{"compound": "ZrSiSe", "space_group": "P4/nmm", "method": "GGA-PBE", "unit cell volume [Å³]": 113.3, "number of atoms in the cell": 6}
{"compound": "HgZn3Te2S2", "space_group": "Cm", "method": "PET-OMAD-S (machine-learned potential)", "volume of the conventional unit cell [Å³]": 397.6, "number of formula units Z": 2}
{"compound": "L12 Pd3Sn", "space_group": "Pm-3m", "method": "revTPSS", "cell volume (4 atoms) [Å³]": 62.62, "volume per atom [Å³]": 15.66}
{"compound": "Be5C2H2", "space_group": "P6_3mc", "method": "r²SCAN", "unit cell volume [Å³]": 137.9, "number of atoms in the cell": 18}
{"compound": "Ti5As6", "space_group": "Cmc2_1", "method": "r²SCAN", "cell volume V [Å³]": 814.0, "number of atoms in the cell": 44}
{"compound": "WTi3Si2Ge2", "space_group": "Pm", "method": "GGA-PBEsol", "volume of the conventional unit cell [Å³]": 120.5, "number of atoms in the cell": 8}
{"compound": "Ti2NbC", "space_group": "C2/m", "method": "r²SCAN", "conventional cell volume [Å³]": 114.3, "number of atoms in the cell": 8}
{"compound": "As4Te5", "space_group": "P2_1/m", "method": "rVV10", "unit cell volume (Z = 2) [Å³]": 605.0}
{"compound": "V2O5", "space_group": "P4/n", "method": "r²SCAN", "unit cell volume [Å³]": 177.0, "number of formula units Z": 2}
{"compound": "TiMo", "space_group": "Cmmm", "method": "MACE-MPA-0 (machine-learned potential)", "conventional cell volume [Å³]": 63.94, "number of atoms in the cell": 4, "volume per atom [Å³]": 15.98}
{"compound": "double perovskite Ca3WO6", "method": "r2SCAN+D3", "unit cell volume (20 atoms) [Å³]": 254.0, "volume per atom [Å³]": 12.70}
{"compound": "Ga5P2As3", "space_group": "I-4m2", "method": "GFN1-xTB (tight binding)", "unit cell volume [Å³]": 467.4, "number of atoms in the cell": 20}
{"compound": "Sn3SiGe4", "space_group": "P3m1", "method": "GGA-PBEsol", "cell volume V [Å³]": 212.8, "number of atoms in the cell": 8}
{"compound": "Al3Ni", "space_group": "Pm-3m", "method": "MACE-MPA-0 (machine-learned potential)", "conventional cell volume [Å³]": 55.14, "number of atoms in the cell": 4, "volume per atom [Å³]": 13.78}
{"compound": "Mg7PbSe6Te2", "space_group": "Amm2", "method": "PBE+D3(BJ)", "unit cell volume (Z = 2) [Å³]": 948.9}
{"compound": "Ir2GaSn", "space_group": "P-6m2", "method": "GGA-PBEsol", "cell volume (4 atoms) [Å³]": 70.64}